We ran PBEsol+DMFT on Fe$_{4}$MoTa in P$\bar{3}$m1 and found that its electronic specific heat coefficient C$_{el}$/T is 43.212 mJ/(mol K²).
When Au$_{4}$N$_{3}$Ti$_{4}$ in R$\bar{3}$m is calculated with r2SCAN, harmonic, the r2SCAN ratio of the top to the bottom of the first phonon gap (1 if gapless) is 1.31, the zero-point energy (r2SCAN) is 50.9 meV per atom and the r2SCAN phonon entropy S$_{ph}$(298 K) is 314 J/(mol K).
When amorphous 38.9Ta$_{2}$O$_{5}$-61.1TiO$_{2}$ (mol%) is calculated with r2SCAN+rVV10 (remark: a learned potential made the glass), the vibrational contribution to the entropy at 300 K is 2.29 k_B per atom and the vibrational zero-point energy is 73.2 meV per atom.
When C40 VSi2 in P6222 is calculated with PBEsol+DMFT, the electronic specific heat coefficient C$_{el}$/T is 6.936 mJ/(mol K²). Experiment gives it a Sommerfeld coefficient of 6.06 mJ/(mol K²) (low-temperature specific heat).
When LaScSn6 in P4/mmm is calculated with DFT-r2SCAN, the E_above_hull is 69 meV per atom, the cohesive energy is 3.83 eV/atom, the Fermi-level density of states is 0.59 per eV per atom, the Sommerfeld constant without mass enhancement is 11.04 mJ/(mol K²), the D$_{calc}$ is 7.16 g/cm3 and the formation enthalpy with spin-orbit coupling is -0.388 eV/atom.
When Al$_{8}$MnPt$_{2}$ in Immm is calculated with DFT-r2SCAN, the E_above_hull is 77 meV per atom, the cohesive energy is 4.48 eV/atom, the Fermi-level density of states is 0.29 per eV per atom, the Sommerfeld constant without mass enhancement is 7.6 mJ/(mol K²), the D$_{calc}$ is 6.57 g/cm3 and the formation enthalpy with spin-orbit coupling is -0.533 eV/atom.
We ran PBEsol+DMFT on Mn3FeB3C in Pm and found that its electronic specific heat coefficient C$_{el}$/T is 55.632 mJ/(mol K²).
We ran PBEsol+DMFT on Ba2PdNiSb2 in P-6m2 (+2.4% biaxial strain in the (0001) plane) and found that its electronic specific heat coefficient C$_{el}$/T is 30.888 mJ/(mol K²).
We ran r2SCAN+U on Ag$_{2}$CuO$_{4}$Rh in P2/m and found that its E_above_hull is 0.0 meV per atom, its Fermi-level density of states is 0.35 per eV per atom, its Sommerfeld constant without mass enhancement is 6.56 mJ/(mol K²) and its D$_{calc}$ is 7.37 g/cm3.
When 1T-S$_{2}$V in P$\bar{3}$m1 (under 6 GPa) is calculated with PBEsol+DMFT, the electronic specific heat coefficient C$_{el}$/T is 6.348 mJ/(mol K²).
We ran DFT-PBEsol on Al$_{2}$As$_{2}$Ca in R$\bar{3}$m and found that its S_298.15 is 149.55 J/(mol K).
When Co$_{2}$FeNi$_{2}$ in R3m ((0001) biaxial strain, ε = -0.75%) is calculated with PBEsol+DMFT, the electronic specific heat coefficient C$_{el}$/T is 67.70 mJ/(mol K²).
We ran r2SCAN+rVV10 on amorphous B46Al28Si26 oxynitride with 50% N (remark: a learned potential made the glass) and found that its vibrational contribution to the entropy at 300 K is 1.35 k_B per atom and its vibrational zero-point energy is 117 meV per atom.
We ran DFT-r2SCAN on C15 Al$_{2}$Sr and found that its Cv (T = 50 K) is 18.3 J/(mol K), its Cv (T = 100 K) is 47.1 J/(mol K), its Cv (T = 200 K) is 66.0 J/(mol K), its Cv (T = 298 K) is 70.5 J/(mol K), its Cv (T = 600 K) is 73.8 J/(mol K) and its Cv (T = 1000 K) is 74.4 J/(mol K).
We ran DFT-r2SCAN on GeIrO$_{4}$ in Cmmm and found that its E_above_hull is 99 meV per atom, its cohesive energy is 5.01 eV/atom, its Fermi-level density of states is 0.24 per eV per atom, its Sommerfeld constant without mass enhancement is 3.42 mJ/(mol K²), its D$_{calc}$ is 9.02 g/cm3 and its formation enthalpy with spin-orbit coupling is -1.302 eV/atom.
When AgHf2(PO4)3 in R-3c is calculated with DFT-r2SCAN, the lattice vibrational entropy at 50 K is 52 J/(mol K), the lattice vibrational entropy at 100 K is 126 J/(mol K), the lattice vibrational entropy at 200 K is 259 J/(mol K), the lattice vibrational entropy at 298 K is 367 J/(mol K), the lattice vibrational entropy at 600 K is 612 J/(mol K) and the lattice vibrational entropy at 1000 K is 821 J/(mol K).
When O$_{5}$SrTi$_{2}$ in Cmcm is calculated with r2SCAN, harmonic, at constant volume, the C$_{V}$(298 K) from r2SCAN harmonic phonons is 153.6 J/(mol K).
When Al2SbBi in P-4m2 is calculated with DFT-PBEsol, the softest optical mode frequency at q = 0 (negative if unstable) is 47.57 1/cm, the mean coefficient of linear thermal expansion at T = 300 K is 4.088 ppm/°C, the average Grüneisen parameter at 300 K is 0.475, the heat capacity C$_{p}$ at 300 K is 92.20 J/(mol K) and the S_298.15 is 145.00 J/(mol K).
When Ba$_{4}$PtSr in Cmcm is calculated with DFT-r2SCAN, the E_above_hull is 35 meV per atom, the cohesive energy is 2.96 eV/atom, the Fermi-level density of states is 0.72 per eV per atom, the Sommerfeld constant without mass enhancement is 10.20 mJ/(mol K²), the D$_{calc}$ is 4.20 g/cm3 and the formation enthalpy with spin-orbit coupling is -0.336 eV/atom.
We ran r2SCAN+rVV10 on In2Sn2Bi3 in Cmmm and found that its E_above_hull is 100 meV per atom, its cohesive energy is 2.76 eV/atom, its Fermi-level density of states is 0.59 per eV per atom, its Sommerfeld constant without mass enhancement is 9.66 mJ/(mol K²), its D$_{calc}$ is 8.77 g/cm3 and its formation enthalpy with spin-orbit coupling is 0.073 eV/atom.
When γ-N$_{3}$Nb$_{4}$ in I4/mmm is calculated with DFT-r2SCAN, the E_above_hull is 80 meV per atom, the cohesive energy is 6.86 eV/atom, the Fermi-level density of states is 0.35 per eV per atom, the Sommerfeld constant without mass enhancement is 5.81 mJ/(mol K²) and the D$_{calc}$ is 8.25 g/cm3. Experimentally, NbN0.75 (alloy, tetragonal, I4/mmm) has a density of 8.32 g/cm³ (300 K, 42.9 at.% N).
When CoAl in P6/mmm is calculated with PBEsol+DMFT, the electronic specific heat coefficient C$_{el}$/T is 15.428 mJ/(mol K²).
We ran PBEsol+DMFT on NbTa$_{2}$W$_{3}$ in Cmmm and found that its electronic specific heat coefficient C$_{el}$/T is 10.290 mJ/(mol K²).
When CrTiV in Cmcm is calculated with DFT-r2SCAN, the E_above_hull is 77 meV per atom, the cohesive energy is 4.21 eV/atom, the Fermi-level density of states is 1.07 per eV per atom, the Sommerfeld constant without mass enhancement is 7.59 mJ/(mol K²) and the D$_{calc}$ is 5.85 g/cm3.
We ran DFT-r2SCAN on CoSeY$_{2}$ in Cmcm and found that its E_above_hull is 28 meV per atom, its cohesive energy is 4.94 eV/atom, its Fermi-level density of states is 0.39 per eV per atom, its Sommerfeld constant without mass enhancement is 3.68 mJ/(mol K²) and its D$_{calc}$ is 5.75 g/cm3.
When Cs2NaAsO4 in P21/m is calculated with DFT-r2SCAN, the lattice vibrational entropy at 50 K is 40.8 J/(mol K), the lattice vibrational entropy at 100 K is 98.4 J/(mol K), the lattice vibrational entropy at 200 K is 184.8 J/(mol K), the lattice vibrational entropy at 298 K is 247.2 J/(mol K), the lattice vibrational entropy at 600 K is 371.2 J/(mol K) and the lattice vibrational entropy at 1000 K is 468.8 J/(mol K).
We ran DFT-r2SCAN on MgHfZn17 in R3m and found that its E_above_hull is 20 meV per atom, its cohesive energy is 1.82 eV/atom, its Fermi-level density of states is 0.21 per eV per atom, its Sommerfeld constant without mass enhancement is 9.5 mJ/(mol K²), its D$_{calc}$ is 7.71 g/cm3 and its formation enthalpy with spin-orbit coupling is -0.080 eV/atom.
When S$_{3}$Sb$_{4}$Sc$_{8}$ in C2/m is calculated with r2SCAN, harmonic, the r2SCAN ratio of the top to the bottom of the first phonon gap (1 if gapless) is 1.08, the zero-point energy (r2SCAN) is 31.0 meV per atom and the r2SCAN phonon entropy S$_{ph}$(298 K) is 510 J/(mol K).
When MgPd$_{2}$Sc$_{2}$Zn$_{2}$ in C2/m is calculated with DFT-r2SCAN, the E_above_hull is 39 meV per atom, the cohesive energy is 3.60 eV/atom, the Fermi-level density of states is 0.56 per eV per atom, the Sommerfeld constant without mass enhancement is 9.24 mJ/(mol K²) and the D$_{calc}$ is 6.23 g/cm3.
When Ba$_{2}$BrInO$_{3}$ in P4/nmm is calculated with DFT-r2SCAN, the lattice vibrational entropy at 50 K is 30.1 J/(mol K), the lattice vibrational entropy at 100 K is 84.7 J/(mol K), the lattice vibrational entropy at 200 K is 170.8 J/(mol K), the lattice vibrational entropy at 298 K is 230.3 J/(mol K), the lattice vibrational entropy at 600 K is 345.1 J/(mol K) and the lattice vibrational entropy at 1000 K is 432.6 J/(mol K).
We ran DFT-r2SCAN on AlAu$_{4}$Li$_{2}$Sn in R$\bar{3}$m and found that its E_above_hull is 1 meV per atom, its cohesive energy is 3.42 eV/atom, its Fermi-level density of states is 0.26 per eV per atom, its Sommerfeld constant without mass enhancement is 4.96 mJ/(mol K²), its D$_{calc}$ is 11.79 g/cm3 and its formation enthalpy with spin-orbit coupling is -0.461 eV/atom.
We ran DFT-r2SCAN on ordered Hf$_{0.5}$Zr$_{0.5}$O$_{2}$ in Cmmm and found that its lattice vibrational entropy at 50 K is 3.6 J/(mol K), its lattice vibrational entropy at 100 K is 14.4 J/(mol K), its lattice vibrational entropy at 200 K is 38.1 J/(mol K), its lattice vibrational entropy at 298 K is 59.1 J/(mol K), its lattice vibrational entropy at 600 K is 104.1 J/(mol K) and its lattice vibrational entropy at 1000 K is 140.7 J/(mol K).